Computed values

Formula & Symmetry & Theory & E$_{form}$ [eV/atom] \\
\hline
trigonal MgZn$_{5}$S$_{3}$Se$_{3}$ & P3m1, no. 156 & r2SCAN-L & -0.96 \\
orthorhombic Hf$_{3}$CoN & Cmcm, no. 63 & r2SCAN & -1.01 \\
Y3In2N5 & Immm & SevenNet-0 (machine-learned potential) & -0.96 \\
trigonal Ti$_{6}$O & P$\bar{3}$1m, no. 162 & r2SCAN & -0.88 \\
tetragonal Ni$_{2}$Sc$_{3}$B$_{2}$N$_{3}$ & I4/mmm, no. 139 & r2SCAN & -1.41 \\
hexagonal CoWP$_{2}$ & P6$_{3}$/mmc, no. 194 & LDA & -0.67 \\
monoclinic Ag$_{5}$BiTe$_{6}$ & C2/m, no. 12 & r2SCAN+rVV10 & -0.06 \\
rhombohedral Ba$_{2}$NiTe$_{3}$O$_{12}$ & R$\bar{3}$m, no. 166 & r2SCAN+U & -1.72 \\